Simulation summary

| Formula | Space group | Case | Method | Remark | Result |
|---|---|---|---|---|---|
| PbAcTaO6 | P-31c | - | r2SCAN | - | ΔEf -2.6 eV atom⁻¹ |
| PtS2/PtTeS bilayer | - | - | r²SCAN+rVV10 | - | E_bind 15.2 meV/Å^2; interface spacing 3.26 Å; interface dipole (ID) -0.122 eV |
| Li3LaN2 | P-3m1 | - | r2SCAN | - | ΔEf -0.8 eV atom⁻¹ |
| CaAl2Si2O8 | P21 | - | r2SCAN | signs depend on the cell's orientation | piezo coefficient d34 1.5 pC/N; piezo coefficient d36 -0.5 pC/N |
| DyAl2Si | Cmcm | - | r2SCAN | - | average volume per atom 19 Å^3/atom |
| Na4SnS4 | P-421c | - | r2SCAN | - | electron mass m* in the basal (ab) plane 0.37 m₀; electron effective mass along the c axis 0.41 m₀ |
| bixbyite In2O3 | Ia-3 | Mo_In-Zr_In | PBE0 | - | transition level ε(4+/3+) measured from the VBM 1.69 eV; transition level ε(3+/2+) measured from the VBM 2.36 eV |
| Li2TlInTe4 | I-4 | - | r²SCAN shifted to the HSE06 gap + spin-orbit coupling | - | refractive index n (λ → ∞) 2.77; high-frequency dielectric constant 7.68; real part of the complex refractive index at 589 nm 3.57; birefringence Δn at long wavelengths 0.000; optical anisotropy Δn (589 nm) 0.028; photon energy at which the direct absorption coefficient reaches 1 μm⁻¹ 1.51 eV |
| Cr2MnPd9 | P4/mmm | - | r2SCAN | metallic, and in good metals electrons carry most of the heat | B/G 2.97; longitudinal sound velocity vL 4.82 km s⁻¹; transverse acoustic velocity 2.33 km s⁻¹; average sound velocity 2.61 km s⁻¹; θ_Debye 317 K; minimum lattice thermal conductivity 0.88 W/(m K) |
| Pd4P | I41/a | - | r2SCAN | - | volume-normalized absorption cross section of a small nanosphere in water (400–700 nm) 20 μm²/μm³; volume-normalized absorption cross section of a small nanosphere in water (700–1350 nm) 5.0 μm²/μm³ |
| Ga13Al3 | P1 | - | r2SCAN | - | density of states at the Fermi level 0.33 per eV per atom |
| Ti7Ni6 | R-3m | +1.5% biaxial strain in the (0001) plane | r²SCAN+rVV10 | - | average volume per atom 14 Å^3/atom |
| CeAlSi2 | P-3m1 | - | r2SCAN | - | theoretical bandgap 0.0 eV |
| CuC10N2H8Cl4 | P-1 | - | r²SCAN+rVV10 | - | C 2p orbital occupancy per atom 2.7; occupied C 2p band center relative to the valence band maximum -5.70 eV; Cl 3p orbital occupancy per atom 5.3; occupied Cl 3p band center relative to the valence band maximum -2.69 eV |
| Sr2Eu2SbAsO | I4mm | - | r²SCAN+rVV10 | - | average volume per atom 28 Å^3/atom |
| Ca3Mn2O7 | I4/mmm | - | r²SCAN+U | - | average electron effective mass 0.42 m₀ |
| Sr2MgAg4Sn3 | P-4m2 | - | r2SCAN | - | CIELAB lightness 78; CIELAB a* -2; b* coordinate in CIELAB colour space 10; C* (CIELAB color) 10 |
| AuTe2I | Pmma | holes | HSE06 + spin-orbit coupling | - | (PF/τ)_max (600 K) 6.4 ×10¹⁰ W/(m K² s); (PF/τ)_max (900 K) 14 ×10¹⁰ W/(m K² s) |
| Mg4ZrN4 | P-1 | Li on Mg's site, site 2i at 0.24 1.0 0.08, in the growth that favours it most | r²SCAN with HSE06 band edges | further charges may be stable | defect formation energy of the +1 charge state for EF at the valence band edge 2.47 eV; defect formation energy of the 0 charge state for EF at the valence band edge 1.56 eV; defect formation energy of the -1 charge state for EF at the valence band edge 2.26 eV |
| amorphous Al65Hf35 oxide | - | - | r2SCAN | a learned potential made the glass | low-frequency dielectric constant 12.325 |
| TaVWRu | P4mm | -1.5% uniaxial strain along [110] | PBEsol | doubtful: differences from other cells or methods may come from unequal k-meshes, smearings or other settings | lowest zone-centre optic mode frequency (negative when imaginary) 116.7 cm-1 |
| LaPdGe | I41md | - | r2SCAN | - | Vzz(La) -4.87 ×10²¹ V/m²; electric field gradient asymmetry η at the lanthanum nucleus 0.38; magnitude of CQ(La) 24.3 MHz; highest nuclear quadrupole resonance frequency of lanthanum 5.13 MHz; Vzz(Pd) 15.7 ×10²¹ V/m²; electric field gradient asymmetry η at the palladium nucleus 0.03 |
| Ba2Si5N8 | Pmn21 | N vacancy, site 2a at 0 0.8 0.84 | HSE06 | - | transition level ε(2+/+) measured from the VBM 0.49 eV; transition level ε(2+/+) measured down from the CBM 3.64 eV; transition level ε(+/0) measured from the VBM 3.06 eV; transition level ε(+/0) measured down from the CBM 1.07 eV; transition level ε(0/-) measured from the VBM 3.39 eV; transition level ε(0/-) measured down from the CBM 0.74 eV |
| MgSeO4 | Pnma | - | r2SCAN | - | E_hull 0.0 meV atom⁻¹; energy of cohesion 4.17 eV atom⁻¹; D_calc 3.73 g/cm³ |